| Formula | Symmetry | Theory | Result |
|---|---|---|---|
| LaLiOS | P4/nmm | vdW-DF-cx | cell volume (8 atoms) 139.3 Å³ |
| Sc2NiIn | P4/mmm | PBEsol | cell volume (4 atoms) 73.75 Å³; volume per atom 18.44 Å³ |
| BaZn | Pm-3m | BLYP | cell volume (Z = 1) 67.11 Å³ |
| ZrTa5C6 | P-3m1 | PBEsol | cell volume 134.4 Å³; number of atoms in the cell 12 |
| YAl2N3 | P-3m1 | PBE | cell volume (Z = 1) 63.18 Å³ |
| CuAu-ordered AlGaN2 | - | SevenNet-l3i5 (machine-learned potential) | cell volume 44.65 Å³; number of atoms in the cell 4 |
| CeGa2 | P6/mmm | PBEsol | cell volume 63.62 Å³; number of atoms in the cell 3; volume per atom 21.21 Å³ |
| CrCo3O8 | R-3m | PBE+D3(BJ) | cell volume (hexagonal axes) 367.3 Å³; number of atoms in the cell 36; volume per atom 10.20 Å³ |
| InGaSeTe | Fmmm | PBEsol | cell volume (32 atoms) 847.5 Å³ |
| Heusler Ni2ZrAl | - | vdW-DF3-opt2 | cell volume (16 atoms) 225.9 Å³; volume per atom 14.12 Å³ |
| SrTl | Pm-3m | r2SCAN | cell volume (Z = 1) 67.37 Å³ |
| Mg3PtPd2 | P4/mmm | PBEsol | cell volume 92.58 Å³; number of atoms in the cell 6 |
| Na3Nd2SmTe6 | C2/m | r²SCAN+rVV10 | cell volume (Z = 2) 781.9 Å³ |
| Cu3Mg(OH)6Cl2 | P-3m1 | BLYP | cell volume 212.8 Å³; number of formula units Z 1; volume per atom 11.82 Å³ |
| Cs2CuI3 | C2/c | r²SCAN+rVV10 | cell volume (24 atoms) 1034 Å³ |
| Ag2CdSiS3Se | Cm | r²SCAN+rVV10 | cell volume (16 atoms) 362.4 Å³ |
| Pb2HfTaO6 | P4/mmm | MACE-MPA-0 (machine-learned potential) | cell volume 140.4 Å³; number of formula units Z 1 |
| 2H-LiNbS2 | - | r²SCAN+rVV10 | cell volume 125.4 Å³; number of formula units Z 2; volume per atom 15.67 Å³ |
| Cs2NaCmCl6 | Fm-3m | r2SCAN | cell volume (40 atoms) 1284 Å³ |
| SrZrPt2 | P4/mmm | PBEsol | cell volume (4 atoms) 84.87 Å³; volume per atom 21.22 Å³ |
| Zr11PdAu3C10 | P-3 | r2SCAN | cell volume (Z = 3) 1060 Å³ |
| Ti2SnO6 | C222 | PBE | cell volume (18 atoms) 385.1 Å³ |
| Na3BiSb2Te6 | C2/m | PET-MAD-S 1.6 (machine-learned potential) | cell volume (Z = 2) 773.3 Å³ |
| VCrSi2 | P21 | PBEsol | cell volume 98.65 Å³; number of formula units Z 2 |